Ti2CuBe3 [R-3m, no. 166] was studied in r²SCAN, where its magnetic moment per atom equals 0.39 μ_B/atom. In experiments on TiBe1.5Cu0.5 (alloy, Fd-3m), the saturation moment per atom is 0.08 μB (from spontaneous magnetization).
an In2SeS(1 0 0) slab [Pmn2_1, no. 31] (film thickness 4.1 Å) was studied in HSE06@PBE, where its calculated smallest valence-to-conduction band gap at the same k-point equals 1.839 eV.
Within GGA-PBEsol, delafossite LaCuO2 [R-3m] is found to have a wavenumber of the lowest-lying optical phonon at the Brillouin zone centre (negative if imaginary) of 112.8 cm⁻¹, a lattice thermal conductivity at 300 K, averaged over x, y and z of 14.40 W m⁻¹ K⁻¹, a κL (⊥ c, 300 K) of 12.79 W m⁻¹ K⁻¹, a c-axis phonon thermal conductivity κph at T = 300 K of 17.61 W m⁻¹ K⁻¹ and a mean phonon thermal conductivity κph at 300 K, excluding phonon-isotope scattering of 14.46 W m⁻¹ K⁻¹.
Within GGA-PBEsol, wurtzite carborundum is found to have a unit-cell parameter a of 3.078 Å, a cell parameter along the c axis of 5.051 Å, a density ρ of 3.214 g/cc, an average nearest-neighbor distance of 1.884 Å, a shortest C–neighbor distance in the first coordination shell of 1.884 Å and a maximum distance from C to its first-shell neighbors of 1.898 Å. Measurements on it find a = 3.082, c = 5.039 Å (α, hexagonal) and a density of 3.2 g/cm³ (2H wurtzite, single crystal, X-ray density, X-ray diffraction).
potassium hexafluorotantalate(V) [Fm-3m, no. 225] (temperature: 300) was studied in self-consistent phonons (a learned potential corrected by PBEsol, on DFT's structure as the potential relaxed it when warm), where its SCPH phonon stabilisation temperature with an interatomic potential corrected to PBEsol equals 0.0 K.
Within HSE, BeAlBO4 [R3, no. 146] is found to have a magnetic moment per atom of 0.00 μ_B/atom.
Within HSE (33% exact exchange) with PBEsol spin-orbit shift, beryllium-doped GaAs with a dopant concentration of 10^19.35 cm⁻³, grown at 600 °C and anion share 0.7 is found to have an acceptor level above the valence band maximum of 0.0205 eV.
AlGaF6 [R-3] was studied in GGA-PBE, where its static k value equals 5.8.
Within G₀W₀@r²SCAN (with r²SCAN's spin-orbit coupling added), LiAsTe2 [Cc, no. 9] is found to have a minimum vertical band gap from one-shot GW with spin-orbit coupling of 0.82 eV and a calculated ΔEg (direct minus fundamental, SOC-corrected G0W0) of 0.20 eV.
cotunnite-type PbBr2 [Pnma] was studied in r²SCAN+rVV10, averaged at 300 K, where its mean hole effective mass mh* equals 1.01 mₑ.
Within r²SCAN, from the Fermi surface, LuAuGe [P6_3mc, no. 186] is found to have an average plasma frequency of 1.33 eV.
Nowotny–Juza lithium zinc phosphide was studied in r²SCAN, where its ΔEf equals -0.66 eV/atom.